DFT results

GGA-PBEsol predicts that Li2Sr3B26 [Cmmm] (compare: mixture) has a PBEsol equilibrium volume of 9.65 A^3/atom and a formation energy calculated with the PBEsol functional of -0.325 eV per atom.